Simulation summary

Task: estimate the r2SCAN+rVV10 with HSE06 band edges result for F-43m CuI(100) on P42/ncm AuBr(001).
Answer: valence band lineup (CuI measured from AuBr) 1.28 eV and conduction band lineup (CuI measured from AuBr) 1.33 eV

Q: What does r2SCAN+rVV10 give for NbAu2(11-20)/cubic GaN(110) (remark: this method failed a lab check: work of separation)?
A: The work of separation is 2.38 J/m².